First-principles data

When orthorhombic-I zirconium dioxide is calculated with r²SCAN, the maximum phonon frequency is 787 cm-1, the phonon band centre is 374 cm-1, the Debye temperature Θ$_D$ based on the mean phonon frequency ⟨ω⟩ is 718 K, the width of the largest phonon bandgap is 0 cm-1, the phonon zero-point energy E$_{ZP}$ is 69.6 meV per atom and the constant-volume specific heat (Cv, 298 K) is 0.457 kJ/(kg K).
We ran r²SCAN on SrS$_3$ (strontium trisulfide) (P$\bar{4}$2$_1$m, No. 113) and found that its maximum phonon frequency is 471 cm-1, its highest zone-center longitudinal optical phonon frequency is 471 cm-1, its phonon band centre is 196 cm-1, its Debye temperature Θ$_D$ based on the mean phonon frequency ⟨ω⟩ is 377 K, its width of the largest phonon bandgap is 186 cm-1 and its phonon zero-point energy E$_{ZP}$ is 36.5 meV per atom.
When BaMnAlF7 (C2/c) is calculated with r2SCAN+U, the maximum phonon frequency is 685 cm-1, the highest zone-center longitudinal optical phonon frequency is 685 cm-1, the phonon band centre is 286 cm-1, the Debye temperature Θ$_D$ based on the mean phonon frequency ⟨ω⟩ is 548 K, the width of the largest phonon bandgap is 74 cm-1 and the phonon zero-point energy E$_{ZP}$ is 53.1 meV per atom.
When Ba5Ho8Zn4O21 (I4/m) is calculated with r²SCAN, the maximum phonon frequency is 613 cm-1, the highest zone-center longitudinal optical phonon frequency is 606 cm-1, the phonon band centre is 272 cm-1, the Debye temperature Θ$_D$ based on the mean phonon frequency ⟨ω⟩ is 522 K, the width of the largest phonon bandgap is 0 cm-1 and the phonon zero-point energy E$_{ZP}$ is 50.6 meV per atom.
We ran r²SCAN on Sr$_2$Cr$_2$OSe$_2$F$_2$ (I4/mmm, No. 139) (remark: has imaginary modes; may be too low, without LO-TO splitting) and found that its maximum phonon frequency is 551 cm-1.
We ran r²SCAN on BiGaO$_3$ (R3c, No. 161) and found that its maximum phonon frequency is 690 cm-1, its phonon band centre is 306 cm-1, its Debye temperature Θ$_D$ based on the mean phonon frequency ⟨ω⟩ is 588 K, its width of the largest phonon bandgap is 20 cm-1, its phonon zero-point energy E$_{ZP}$ is 57.0 meV per atom and its constant-volume specific heat (Cv, 298 K) is 0.310 kJ/(kg K).
We ran r2SCAN+rVV10 on SrSe2 (I4/mcm) and found that its maximum phonon frequency is 269 cm-1, its phonon band centre is 125 cm-1, its Debye temperature Θ$_D$ based on the mean phonon frequency ⟨ω⟩ is 241 K, its width of the largest phonon bandgap is 74 cm-1, its phonon zero-point energy E$_{ZP}$ is 23.3 meV per atom and its constant-volume specific heat (Cv, 298 K) is 0.294 kJ/(kg K).
We ran r²SCAN on LaB$_3$O$_6$ (lanthanum metaborate) (C2/c, No. 15) and found that its maximum phonon frequency is 1552 cm-1, its highest zone-center longitudinal optical phonon frequency is 1552 cm-1, its phonon band centre is 595 cm-1, its Debye temperature Θ$_D$ based on the mean phonon frequency ⟨ω⟩ is 1142 K, its width of the largest phonon bandgap is 33 cm-1 and its phonon zero-point energy E$_{ZP}$ is 110.7 meV per atom.